Computed values

formula & symmetry & method & result \\
\hline
RuTeSe & #31 & HSE06 & calculated band gap 1.3 eV \\
Sn2Ge2Se2STe & #6 & GGA-PBEsol & hole mass (harmonic mean over directions) 0.272 m_e \\
YScSb2 & #123 & PET-OMAD-S (machine-learned potential) & transverse speed of sound in a polycrystal 2.440 km/s; elastic Debye temperature 270.6 K \\
MoTe2, doped with 10^18 cm⁻³ Sb, grown at 650 °C with anion share 0.3 & - & VASP (PBEsol) & log10 of the holes per cm³ 17.51; acceptor level 0.147 eV; supersaturation -0.257 eV \\